DFT results

crystal & symmetry & system & functional & remark & ΔE$_{sub}$ [eV] \\
\hline
ordered CdGe$_{0.5}$Si$_{0.5}$P$_2$ & No. 82 & substitutional Se impurity at the P site, 1 out of 20 & SOGGA & doubtful: it includes the strain energy of another functional's geometry & 0.42 \\
Hf2Si & I4/mcm & Pb substituting for Hf, 1 in 16 & r2SCAN meta-GGA & - & 2.53 \\
ordered YZn$_2$Ga$_{0.5}$Al$_{1.5}$ & No. 115 & substitutional Cd impurity at the Ga site, 1 out of 4 & BLYP & doubtful: it includes the strain energy of another functional's geometry & 0.22 \\
ordered Cs$_{0.5}$K$_{0.5}$O & No. 15 & substitutional Ca impurity at the K site, 1 out of 8 & MACE-MPA-0 (machine-learned potential) & - & -1.77 \\
CdB$_2$GeO$_6$ & No. 148 & substitutional Zn impurity at the Cd site, 1 out of 4 & DFT-LDA & doubtful: it includes the strain energy of another functional's geometry & -0.26 \\
PbSn$_2$HgTe$_4$ & No. 47 & substitutional Sb impurity at the Sn site, 1 out of 8 & DFT (PBEsol) & - & 0.48 \\
ordered Hf$_{0.75}$Ti$_{0.25}$SSe & No. 164 & substitutional Cl impurity at the S site (site 2 of 2), 1 out of 12 & PET-MAD-S 1.6+D3(BJ) (machine-learned potential) & - & -0.28 \\
Ti$_3$AlC & No. 166 & substitutional Pb impurity at the Ti site, 1 out of 21 & DFT-LDA & doubtful: it includes the strain energy of another functional's geometry & 4.68 \\
Ti5C4N & R-3m & Cl substituting for C (site 2 of 2), 1 in 16 & DFT (PBEsol) & - & 0.87 \\
MgTiIrPt & No. 119 & substitutional Co impurity at the Pt site, 1 out of 8 & HSE06 hybrid DFT & - & 2.05 \\
SrCo$_2$Al$_9$ & No. 191 & substitutional Ni impurity at the Co site, 1 out of 4 & WC & doubtful: it includes the strain energy of another functional's geometry & 0.21 \\
CaSnO$_3$ & No. 148 & substitutional Nb impurity at the Sn site, 1 out of 8 & DFT (PBEsol) & doubtful: the cell isn't fully relaxed & -2.12 \\
MgZr$_3$N & No. 221 & substitutional As impurity at the N site, 1 out of 8 & HSE06 hybrid DFT & - & 3.82 \\
AuPSe4 & P-1 & As substituting for P, 1 in 6 & PET-OMat-S+D3(BJ) (machine-learned potential) & - & 0.54 \\
triclinic BiTaO$_4$ & - & substitutional Li impurity at the Bi site (site 2 of 2), 1 out of 4 & r2SCAN meta-GGA & - & 1.67 \\
RuO2 & Pa-3 & V substituting for Ru, 1 in 8 & r2SCAN meta-GGA & - & -3.42 \\
HoCoIn$_5$ & No. 123 & substitutional Ni impurity at the Co site, 1 out of 4 & SevenNet-l3i5 (machine-learned potential) & - & -0.24 \\
Au2Cu4Sn3Bi3 & P3m1 & Zn substituting for Au (next to 6 Bi and 2 Cu), 1 in 6 & PET-MAD-S 1.6 (machine-learned potential) & - & 0.24 \\
AgHgSBr & No. 51 & substitutional Te impurity at the S site, 1 out of 8 & PET-OMAD-S (machine-learned potential) & - & 0.32 \\
MoCu$_2$Al$_6$ & No. 164 & substitutional W impurity at the Mo site, 1 out of 4 & r²SCAN-L & doubtful: it includes the strain energy of another functional's geometry & 0.65 \\
Ag$_2$HgGeSSe$_3$ & No. 8 & substitutional Bi impurity at the Ge site, 1 out of 4 & r2SCAN meta-GGA & - & 1.06 \\
ordered NbAs$_{0.5}$P$_{0.5}$ & No. 5 & substitutional Ti impurity at the Nb site (site 3 of 5), 1 out of 16 & r2SCAN meta-GGA & doubtful & 0.01 \\
FeCo$_3$Si$_4$ & No. 146 & substitutional Ge impurity at the Si site (next to 6 Co, 1 Fe and 6 Si), 1 out of 16 & HSE06 hybrid DFT & doubtful & 0.96 \\
LaB3O6 & C2/c & Se substituting for O (site 1 of 3), 1 in 36 & r2SCAN meta-GGA & - & 5.82 \\